First-principles data

## trigonal Pd₂LaSrSb₂ (space group P-3m1), 121Sb nuclear gamma resonance (NGR) spectrum
r2SCAN+rVV10 results
isomer shift at Sb nuclei (InSb standard): 1.84 mm/s
Sb Mössbauer quadrupole coupling constant e²qQ: 5.91 mm/s
V_zz(Sb): -13.5 ×10²¹ V/m²
Sb-site field-gradient asymmetry parameter: 0.00

## Rh3Se8 on AlN(0001)
r2SCAN with HSE06 band edges results
remark: this method failed its lab check
n-type SBH: 1.73 eV
p-type SBH: 3.88 eV

## LiReO4 (space group P-1)
r²SCAN results
nearest-neighbour bond length d(Re–O): 1.71 angstrom
nearest-neighbour bond length d(Li–O): 1.99 angstrom

## trigonal TlSr₃Li₂ (space group P-3m1)
r²SCAN results
absorption cross section per unit volume of a small sphere in water from 400 to 700 nm: 44 μm²/μm³
absorption cross section per unit volume of a small sphere in water from 700 to 1350 nm: 11 μm²/μm³